First-principles data

crystal	symmetry	functional	VB spin splitting [meV]	valence-band spin-splitting coefficient α [eV Å]	SOC-induced conduction-band spin splitting [meV]	spin-splitting coefficient αCB [eV Å]
Rb2Bi2S3F2	C2/m	r2SCAN + spin-orbit coupling	0.00	0.00	0.00	0.00